Simulation summary

At the MACE-MPA-0 (machine-learned potential) level, tetragonal BaNbNiAs2 (space group I-4m2, no. 119) shows a volume of the unit cell (Z = 2) of 224.4 Å³.
According to DFT (r2SCAN), W2CoPt2Ni (space group P4mm) has a volume of the unit cell of 83.60 Å³ and a number of atoms in the cell of 6.
At the PBE+D3(BJ) level, trigonal WReS3Te (space group P3m1, no. 156) shows a volume of the unit cell (6 atoms) of 111.7 Å³ and a volume per atom of 18.62 Å³.
At the DFT-PBE level, monoclinic Gd2Y4O9 (space group C2/m, no. 12) shows a volume of the unit cell (Z = 2) of 426.9 Å³ and a volume per atom of 14.23 Å³.
According to r²SCAN0, rhombohedral Na3Li(SO4)2·6H2O (space group R3c, no. 161) has a volume of the unit cell (hexagonal axes, 192 atoms) of 1801 Å³.
According to DFT (r2SCAN), tetragonal Zn2GePbAs4 (space group I-42m, no. 121) has a volume of the unit cell of 391.8 Å³ and a number of atoms in the cell of 16.
According to DFT (r2SCAN), zinc-blende GaSb (space group F-43m) has a volume of the unit cell (Z = 4) of 230.5 Å³.
At the DFT (LDA) level, orthorhombic ordered HgS0.5Se0.5 (space group Amm2, no. 38) shows a volume of the unit cell (8 atoms) of 178.0 Å³.